When GdZnSbO (P4/nmm) is calculated with r²SCAN, the shear modulus μ is 30.8 GPa, the modulus of elasticity in tension is 80.8 GPa, the negative ratio of transverse to axial strain is 0.31, the crystallographic density D_x is 7.53 g/cm^3, the inverse volume compressibility is 70.4 GPa and the universal elastic anisotropy (A_U) is 1.5.
When intermetallic ScRuPdZn (Pmmm) is calculated with r²SCAN, the absorption cross section per particle volume (C_abs/V) for a small sphere immersed in water, 400 to 700 nm is 12 μm²/μm³ and the absorption cross section per particle volume (C_abs/V) for a small sphere immersed in water, 700 to 1350 nm is 5.1 μm²/μm³.
When the tetragonal SnO (001)/hexagonal WS₂ (0001) interface is calculated with r2SCAN+rVV10 with HSE06 band edges, the valence band offset E_v(SnO) − E_v(WS₂) is 0.98 eV and the conduction band offset E_c(SnO) − E_c(WS₂) is -0.28 eV.
We ran r2SCAN+rVV10 on Ca3PCl3 (Pm-3m) and found that its E_above_hull is 0.0 meV atom⁻¹, its atomization energy per atom is 4.38 eV atom⁻¹ and its crystallographic density D_x is 2.37 g/cm^3.
We ran r²SCAN on ZrAlSb2 (Amm2) and found that its interband imaginary permittivity ε″ at 0.5 eV is 33, its interband imaginary permittivity ε″ at 0.75 eV is 33, its interband imaginary permittivity ε″ at 1 eV is 20, its interband imaginary permittivity ε″ at 1.25 eV is 13, its interband imaginary permittivity ε″ at 1.5 eV is 15 and its interband imaginary permittivity ε″ at 2 eV is 19.
We ran r²SCAN on zinc-blende indium mononitride(111) (top layer N, then In) and found that its work function φ is 6.2 eV.
When intermetallic HfTiCu (P4/mmm) is calculated with r²SCAN, the interband imaginary permittivity ε″ at 0.5 eV is 62, the interband imaginary permittivity ε″ at 0.75 eV is 45, the interband imaginary permittivity ε″ at 1 eV is 38, the interband imaginary permittivity ε″ at 1.25 eV is 34, the interband imaginary permittivity ε″ at 1.5 eV is 26 and the interband imaginary permittivity ε″ at 2 eV is 29.
When intermetallic In₂Ga(201) (C2/m) is calculated with r2SCAN+rVV10, the surface energy per unit area is 0.4 J/m^2.